Computed values

| Compound | Symmetry | System | Theory | Remark | Result |
|---|---|---|---|---|---|
| yttrium scandate (YScO$_{3}$) | Ibca, #73 | $\mathrm{Cl_{i}}$ center | r²SCAN, against HSE06's band edges | - | acceptor energy level E$_{A}$ measured from the top of the valence band 1.63 eV |
| AsBeGeP | Cc, #9 | $\mathrm{Ru_{Ge}}$ center | r²SCAN, against HSE06's band edges | - | acceptor energy level E$_{A}$ measured from the top of the valence band 1.26 eV; deepest defect level measured from the nearest band edge 0.12 eV |
| CuBS2 | I-42d | Be on B's site | a hydrogen-like model (on r²SCAN+rVV10's band mass) | a hydrogen-like estimate | acceptor energy level E$_{A}$ measured from the top of the valence band 0.12 eV; deepest defect level measured from the nearest band edge 0.12 eV |
| F$_{30}$O$_{6}$Te$_{7}$ | R-3, #148 | $\mathrm{As_{Te}}$ center | r²SCAN+rVV10, against HSE06's band edges | - | acceptor energy level E$_{A}$ measured from the top of the valence band 2.70 eV; deepest defect level measured from the nearest band edge 2.08 eV; photon energy ħω_max at the maximum of the defect emission band 0.72 eV; classical carrier capture barrier ΔE$_{b}$ 0.10 eV |